orthorhombic CdGe3Zn2O6 [No. 35] by r2SCAN+rVV10 => unit cell volume 342.6 Å³, number of atoms in the cell 24
WC-type chromium monocarbide by PBE => unit cell volume (2 atoms) 16.61 Å³, volume per atom 8.306 Å³